Simulation summary

Compound; Symmetry; System; Functional; Photoluminescence (PL) emission energy of divalent manganese from r2SCAN with a Hubbard U correction [eV]
tetragonal LiCaCd(BF4)F4; I-4m2; ion: Mn2+, site: Cd; r2SCAN+U, scaled to measurement; 2.41
ZnBeF4; Cmcm; -; r2SCAN+U, scaled to measurement; 2.10